First-principles data

r2SCAN+rVV10 predicts that C12H12FN5O3 (P-1) has a nitrogen 2p occupation number per atom of 3.7, a DOS-weighted average of E − E_VBM over occupied N 2p states of -4.98 eV, a fluorine 2p occupation number per atom of 5.3 and a DOS-weighted average of E − E_VBM over occupied F 2p states of -5.82 eV. HSE06 predicts that Pb8HfTi7O24 (Pm-3m) has a volume per atom of 12 Å^3/atom. r2SCAN+rVV10 gives rhombohedral GeSb2Te4 (0001) with a hexagonal Ti (0001) overlayer a d_min (film–substrate) of 2.56 angstrom. r2SCAN gives BaMg2Ga2N4 (Cm) (at a temperature of 300 K) a median mean free path of heat carriers of 84 nm, a median heat-carrier speed of 3.4 km s⁻¹ and a median τ_ph (heat carriers) of 22 ps. r2SCAN gives PdCuAu (I4mm) a volume per atom of 15 Å^3/atom. r2SCAN+rVV10 predicts that amorphous TiO2-doped HfO2 (20 mol% TiO2) (remark: a learned potential made the glass; this method failed its lab check; its conductivities tend to be low) has a diffuson thermal conductivity (Allen-Feldman) at 300 K of 0.855 W/(m·K) and a thermal diffusivity at 300 K of 0.332 mm²/s. r2SCAN+rVV10 predicts that C8H8BrClO (P21/c) has an E(VB) − E(VB−1) of 0.00 eV. r2SCAN with HSE06 band edges predicts that H_{i} in BaNiO2 (Cmcm) (at the defect's most favorable μ limit) (remark: further charges may be stable) has an E_form at the VBM (q = +1) of 0.03 eV and an E_form at the VBM (q = -1) of 2.69 eV.